First-principles data

DFT (r2SCAN) gives potassium chromium hydride (KCr2H7) (space group Amm2) a volume of the conventional unit cell of 215.0 Å³ and a number of formula units Z of 2. hybrid DFT (HSE06) gives La2S2HF (space group Ama2) a unit cell volume (Z = 8) of 901.1 Å³. PET-OMat-S (machine-learned potential) predicts that diiron silicide (space group P-3m1) has a unit-cell volume of 63.95 Å³, a number of atoms in the cell of 6 and a volume per atom of 10.66 Å³. hybrid DFT (HSE06) gives tin diselenide (space group I-42d) a unit cell volume (12 atoms) of 402.4 Å³. optB88-vdW gives cesium gold bromide (CsAuBr2) (space group P4/nmm) a volume of the conventional unit cell of 277.8 Å³ and a number of atoms in the cell of 8. r2SCAN+rVV10 gives Sn8Se7S (space group P1) a conventional cell volume of 430.7 Å³ and a number of formula units Z of 1. DFT (r2SCAN) predicts that the Cu-Sn-Bi compound Cu2SnBi (space group P-6m2) has a unit cell volume (4 atoms) of 80.39 Å³. r2SCAN+rVV10 gives calcium yttrium silver telluride (Ca2YAgTe4) (space group I4/mmm) a unit cell volume of 486.6 Å³, a number of formula units Z of 2 and a volume per atom of 30.41 Å³. BEEF-vdW gives titanium platinum boride (Ti2Pt6B) (space group Fm-3m) a volume of the conventional unit cell (Z = 4) of 546.6 Å³. DFT (r2SCAN) gives copper silver selenide (space group C2/m) a cell volume (Z = 4) of 239.9 Å³. DFT (r2SCAN) predicts that CuSbTe2 (space group R-3m) has a cell volume V (hexagonal axes, 12 atoms) of 307.5 Å³. DFT (PBEsol) gives hafnium zirconium sulfide (Hf3ZrS2) (space group P-3m1) a unit cell volume of 228.1 Å³ and a number of formula units Z of 2.